Calculated properties

| Compound | Space group | Method | Result |
|---|---|---|---|
| Ti4Mo2Au3C3 | C2/c, no. 15 | r²SCAN | conventional cell volume 661.4 Å³; number of formula units Z 4; volume per atom 13.78 Å³ |
| ordered In0.5Ga0.5N | R3m, no. 160 | PET-MAD-S 1.6 (machine-learned potential) | conventional cell volume (hexagonal axes) 161.5 Å³; number of atoms in the cell 12 |